Compound	Space group	Theory	Product of resistivity and electron mean free path along the least favourable axis [×10⁻¹⁶ Ω m²]
Al2MoV5	I4/mmm, no. 139	r2SCAN	29.6
Pd9Y2Sb	P4/mmm, no. 123	r2SCAN	49.9